Computed values

When Co2AlSi (P4/mmm) is calculated with r²SCAN, the lattice constant a is 3.930 Å, the lattice constant c is 2.801 Å, the density is 6.636 g/cm³ and the mean distance to the nearest neighbour is 2.413 Å.
When the Sr–H complex (Sr$_{\mathrm{Zr}}$–H$_{\mathrm{i}}$) in baddeleyite (ZrO$_{2}$) is calculated with HSE (remark: the host may rearrange around Sr_Zr–H_i(+1)), the transition level above valence band (+1/-1) is 1.10 eV and the transition level below conduction band (+1/-1) is 4.11 eV.
We ran r²SCAN on the (10$\bar{1}$0) surface of Ni1 P2 Zr2 (No. 194) (13.0 Å slab) and found that its mean distance to the nearest neighbour is 2.412 Å, its distance between the film's outermost nuclei is 11.62 Å and its shortest distance between two atoms is 2.090 Å.
When La2NiP2 (I4/mmm) (+3% biaxial strain in the (100) plane, other dimensions held) is calculated with HSE, the lowest optical phonon at the zone centre (negative if imaginary) is 66.70 cm⁻¹.
When Au2 Ga2 S1 Se3 (No. 5) (calculated at 300 K) is calculated with r²SCAN, the median speed (heat carriers along the worst direction) is 0.75 km/s and the median lifetime (heat carriers along the worst direction) is 12 ps.
We ran r2SCANh on orthorhombic Ga2Se3 (Imm2) and found that its net magnetic moment is 0.0 μB/atom.
We ran r²SCAN on Ga3 Ru1 Y2 (No. 166) and found that its nearest neighbours (Ru–Ga) is 2.68 Å and its nearest neighbours (Y–Ga) is 3.13 Å.
We ran MACE-MPA-0 (machine-learned potential) on La3 Mg1 Y2 (No. 123) (-1.5% [110] uniaxial strain) and found that its energy relative to the unstrained cell is 0.710 meV/atom and its uniaxial stress, positive in tension is -0.434 GPa.
We ran HISS+SOC on Hg5 S3 Se2 (No. 5) and found that its calculated smallest direct gap is 0.471 eV.
We ran GGA-PBEsol on Ge1 Nb1 Sc1 (No. 139) (remark: without LO-TO splitting) and found that its highest zone-center phonon frequency is 255 cm-1.
When the (24$\bar{1}$) surface of O4 W1 Zn2 (No. 15) (top layer half a layer of O, then Zn, ZnWO$_{2}$, half a layer of O and 2 O, from the bulk band edges) is calculated with r2SCAN+U, the surface ionization energy is 5.7 eV.
We ran r²SCAN on Ag1 Ba2 In3 Mg4 (No. 115) and found that its interband ε2 (3 eV) is 12 and its interband ε2 (5 eV) is 3.2.
When Bi2 C1 La2 Sc2 (No. 139) is calculated with r2SCAN+rVV10, the mean interband ε2 from 800 to 2500 nm is 16.
When Ba1 Co4 Pt2 (No. 147) is calculated with r²SCAN (remark: the magnetic order is undecided), the largest atomic moment is 2.02 μB, the magnetisation is 0.69 T, the size of the spin polarisation at Fermi level is 56 % and the lead of parallel spins over the best other order is 0.0 meV per magnetic atom.
We ran r²SCAN on Ni1 Ru2 (No. 63) and found that its bulk modulus is 294 GPa.
We ran r²SCAN on Cu1 Ir1 Zr2 (No. 26) and found that its mean Bader basin volume (Zr) is 14.4 Å³, its mean Bader basin volume (Ir) is 25.4 Å³ and its mean Bader basin volume (Cu) is 18.3 Å³.
We ran r²SCAN on In2 Ni1 Sc6 (No. 189) and found that its interband ε2 (3 eV) is 11 and its interband ε2 (5 eV) is 6.1.
We ran r²SCAN on Mg6 Sr1 Zn3 (No. 11) and found that its volume is 22 Å³/atom.
When La2 Ni3 Pt1 Sn4 (No. 115) is calculated with r²SCAN, the reflectance (450 nm) is 40 %, the reflectance (550 nm) is 45 %, the reflectance (633 nm) is 51 % and the reflectance (650 nm) is 51 %.
When an O vacancy (VO) in O8 Sn1 Ti3 (No. 71) (4i Wyckoff site with reduced coordinates (0, 0, 0.31)) is calculated with r2SCAN with HSE06 band edges (remark: further charges may be stable; By its imaginary polar vibration the perfect crystal would distort at 0 K, and these numbers are for the undistorted form), the zero phonon line (hole capture at charge +1) is 3.07 eV, the relaxation energy (hole capture at charge +1) is 0.52 eV, the mean phonon energy (hole capture at charge +1) is 87 meV, the lower bound on the Huang Rhys factor (hole capture at charge +1) is 6.0, the classical barrier to nonradiative capture (hole capture at charge +1) is 3.11 eV and the emission peak if radiative (hole capture at charge +1) is 2.55 eV.
We ran r²SCAN on Ag2 S4 Si1 Zn1 (No. 7) (remark: signs depend on the cell's orientation) and found that its Pockels coefficient (r11) is 2.78 pm/V, its Pockels coefficient (r21) is -1.48 pm/V, its Pockels coefficient (r62) is -1.43 pm/V, its Pockels coefficient (r53) is -1.39 pm/V, its Pockels coefficient (r31) is -1.36 pm/V and its Pockels coefficient (r23) is 0.72 pm/V.
When Al2 Ca3 Ni4 (No. 12) is calculated with r²SCAN, the field gradient Vzz (Al) is 3.67 ×10²¹ V/m², the field gradient's asymmetry (Al) is 0.29, the quadrupole coupling size (Al) is 13.0 MHz and the highest NQR line (Al) is 3.84 MHz.
We ran r²SCAN on Pd2 Pt1 Sn4 (No. 166) and found that its resistivity times mean free path along worst axis is 22.5 ×10⁻¹⁶ Ω m².
We ran r²SCAN on Cu3 In2 Ni3 (No. 47) and found that its interband ε2 (0.5 eV) is 85, its interband ε2 (0.75 eV) is 43, its interband ε2 (1 eV) is 32, its interband ε2 (1.25 eV) is 25, its interband ε2 (1.5 eV) is 18 and its interband ε2 (2 eV) is 15.